[r2SCAN+U] triclinic PbCu2Se3O9 [P-1, No. 2]: energy above the hull (EAH) = 0.0 meV atom⁻¹, mass density = 5.54 g/cm^3, formation energy with SOC = -0.969 eV per atom; vs experiment: density = 5.61 g/cm³ (triclinic, single crystal, calculated from X-ray cell)
[r2SCAN+rVV10] monoclinic C13H12F3NO2 [P2_1, No. 4]: energy above the hull (EAH) = 261 meV atom⁻¹, E_coh = 4.95 eV per atom, mass density = 1.56 g/cm^3
[r2SCAN+U] K2NpHfO6 [Fm-3m]: energy above the hull (EAH) = 7 meV atom⁻¹, mass density = 6.83 g/cm^3
[r2SCAN] trigonal LaB12H12 [P31c, No. 159]: energy above the hull (EAH) = 0.0 meV atom⁻¹, E_coh = 4.56 eV per atom, mass density = 1.90 g/cm^3